DFT results

| compound | space group | functional | result |
|---|---|---|---|
| Au2AgCa8 | Cm, no. 8 | DFT (r2SCAN) | silver 4d occupation number per atom 9.9; DOS-weighted average of E − E_F over occupied Ag 4d states -4.86 eV; gold 5d occupation number per atom 9.8; DOS-weighted average of E − E_F over occupied Au 5d states -4.89 eV |
| AgCoZr4 | P4/mmm, no. 123 | DFT (r2SCAN) | log-log slope of magnetic moment versus volume 1.21; bulk modulus of elasticity 111 GPa |
| WMo2Se4S2 | P3m1 | r2SCAN+rVV10 and r2SCAN | hole Fröhlich coupling constant 0.027; binding energy of the hole polaron 1.0 meV; hole-polaron mass m_pol 0.92 mₑ |
| AgAuBi6 | R-3 | r2SCAN+rVV10 | total DOS at the Fermi energy calculated with SOC 0.42 per eV per atom |